{"formula": "L21 Rh₂CuSn", "xc": "PBE", "magnetic moment [μB per formula unit]": 0.00}
{"formula": "tantalum niobium nitride TaNb₂N₄", "sg": "P4/mmm, no. 123", "xc": "PBEsol", "total magnetic moment [μB per formula unit]": 0.00}
{"formula": "sodium strontium tantalum oxide Na₃Sr₂TaO₆", "sg": "Fddd, no. 70", "xc": "r2SCAN", "total spin moment per formula unit [μB]": 0.00}
{"formula": "NaSbP2S6", "sg": "P21", "xc": "r²SCAN+rVV10", "total spin moment per formula unit [μB]": 0.00}
{"formula": "Co-Ni compound CoNi", "sg": "P4/nmm, no. 129", "xc": "PBEsol", "total magnetic moment per formula unit [μB]": 2.21}
{"formula": "Ni-Pd compound NiPd", "sg": "R-3m, no. 166", "xc": "LDA", "net moment [μB/formula unit]": 1.01}
{"formula": "Mg2RhAs", "sg": "P63/mmc", "xc": "r2SCAN", "net magnetic moment per f.u. [μB]": 0.00}
{"formula": "rutile-type cobaltous fluoride", "xc": "optB88-vdW", "remark": "in its own antiferromagnetic order", "total spin moment [μB per formula unit]": 0.00}
{"formula": "As1 Cu1 Mn1 S4", "sg": "Imma, no. 74", "xc": "r2SCAN", "total magnetic moment [μB/formula unit]": 3.0}
{"formula": "strontium silver arsenide SrAgAs", "sg": "P6₃/mmc, no. 194", "xc": "r2SCAN", "net magnetic moment [μB/formula unit]": 0.00}
{"formula": "Zr8Ta3SbO26", "sg": "Pnc2", "xc": "PBEsol", "magnetic moment [μB/formula unit]": 0.00}
{"formula": "rubidium potassium iron chloride RbKFeCl₅", "sg": "Pmmm, no. 47", "xc": "r²SCAN+U", "magnetic moment [μB/formula unit]": 0.00}